Simulation summary

[GGA-PBE] L12 ScGa3 (Pm-3m), on the lattice of ScAl3: electronic DOS in a window of about ±0.2 eV centered on the Fermi energy = 0.437 states/eV per atom